First-principles data

| Crystal | Space group | Method | Result |
|---|---|---|---|
| orthorhombic Ru₃IrO₈ | Immm, no. 71 | r²SCAN | hull distance 0.0 meV/atom; cohesive energy per atom 5.20 eV/atom; total density of states (TDOS) at E_F 0.39 per eV per atom; unenhanced Sommerfeld coefficient γ 11.0 mJ/(mol K²); crystallographic density D_x 8.22 g/cm^3; formation energy E_f calculated with spin–orbit coupling (SOC) -1.149 eV/atom |
| tetragonal Zr₄Co₄Si₇ | I4/mmm, no. 139 | r²SCAN | hull distance 10 meV/atom; cohesive energy per atom 5.72 eV/atom; total density of states (TDOS) at E_F 0.37 per eV per atom; unenhanced Sommerfeld coefficient γ 12.9 mJ/(mol K²); crystallographic density D_x 6.33 g/cm^3 |
| tetragonal MnRh₅Zn₂ | I4/mmm, no. 139 | r²SCAN | hull distance 57 meV/atom; cohesive energy per atom 4.46 eV/atom; total density of states (TDOS) at E_F 0.82 per eV per atom; unenhanced Sommerfeld coefficient γ 15.44 mJ/(mol K²); crystallographic density D_x 10.71 g/cm^3 |
| tetragonal CaZrSb | P4/nmm, no. 129 | r2SCAN+rVV10 | hull distance 21 meV/atom; cohesive energy per atom 4.59 eV/atom; total density of states (TDOS) at E_F 0.27 per eV per atom; unenhanced Sommerfeld coefficient γ 1.89 mJ/(mol K²); crystallographic density D_x 5.29 g/cm^3; formation energy E_f calculated with spin–orbit coupling (SOC) -0.926 eV/atom |
| orthorhombic Cu₃HfS₄ | Amm2, no. 38 | r²SCAN | hull distance 43 meV/atom; cohesive energy per atom 4.54 eV/atom; total density of states (TDOS) at E_F 0.50 per eV per atom; unenhanced Sommerfeld coefficient γ 9.36 mJ/(mol K²); crystallographic density D_x 5.77 g/cm^3; formation energy E_f calculated with spin–orbit coupling (SOC) -0.801 eV/atom |
| orthorhombic PtAu₂In₆ | Immm, no. 71 | r²SCAN | hull distance 0.0 meV/atom; cohesive energy per atom 3.41 eV/atom; total density of states (TDOS) at E_F 0.31 per eV per atom; unenhanced Sommerfeld coefficient γ 6.48 mJ/(mol K²); crystallographic density D_x 10.29 g/cm^3; formation energy E_f calculated with spin–orbit coupling (SOC) -0.428 eV/atom |
| tetragonal NpRh₂Si₂ | I4/mmm, no. 139 | r²SCAN | hull distance 0.0 meV/atom; cohesive energy per atom 5.96 eV/atom; total density of states (TDOS) at E_F 0.54 per eV per atom; unenhanced Sommerfeld coefficient γ 6.40 mJ/(mol K²); crystallographic density D_x 9.96 g/cm^3; formation energy E_f calculated with spin–orbit coupling (SOC) -1.020 eV/atom |
| orthorhombic ScZnAl | Immm, no. 71 | r²SCAN | hull distance 22 meV/atom; cohesive energy per atom 3.50 eV/atom; total density of states (TDOS) at E_F 0.57 per eV per atom; unenhanced Sommerfeld coefficient γ 3.99 mJ/(mol K²); crystallographic density D_x 4.29 g/cm^3 |